Cl8Ge2MnTl (space group P-1) was studied in r2SCAN+U+rVV10, where its electron mass within layers equals 33 m_e, its electron density of states mass equals 14 m_e, its effective density of conduction states at 300 K equals 1.3e+21 per cm³, its distance to the next conduction band of its spin equals 2.17 eV, its hole mass equals 2.2 m_e and its hole mass within layers equals 2.1 m_e.

MnSb2F8 (space group C2/m) was studied in r2SCAN+U+rVV10, where its electron mass within layers equals 1.9 m_e, its electron density of states mass equals 1.2 m_e, its effective density of conduction states at 300 K equals 3.3e+19 per cm³, its distance to the next conduction band of its spin equals 0.06 eV, its hole mass equals 9.9 m_e and its hole mass within layers equals 12 m_e.

Within r2SCAN+rVV10, CrSbSe3 (space group P21/m) is found to have an electron mass within layers of 0.52 m_e, an electron density of states mass of 0.68 m_e, an effective density of conduction states at 300 K of 1.4e+19 per cm³, a distance to the next conduction band of its spin of 0.04 eV, a distance to the conduction bottom of the other spin of 0.71 eV and a hole mass of 0.53 m_e.

C20H12FeN8Pt (space group P-1) was studied in r2SCAN+rVV10, where its electron mass within layers equals 18 m_e, its electron density of states mass equals 15 m_e, its effective density of conduction states at 300 K equals 1.4e+21 per cm³, its distance to the next conduction band equals 0.30 eV, its hole mass equals 3.0 m_e and its hole mass within layers equals 2.0 m_e.